DFT results

LAK gives MnPd in Pm-3m (remark: in its own antiferromagnetic order) a total magnetic moment of 0.00 μB/formula unit.

DFT (r2SCAN) predicts that KAuO2 in Cmce has a total magnetic moment of 0.00 μB/formula unit.

DFT (r2SCAN) predicts that cubic GaVOs2 in Fm-3m has a total magnetic moment of 0.00 μB/formula unit.

DFT (r2SCAN) predicts that HoTl in Pm-3m (remark: 4f moments left out) has a total magnetic moment of 0.00 μB/formula unit.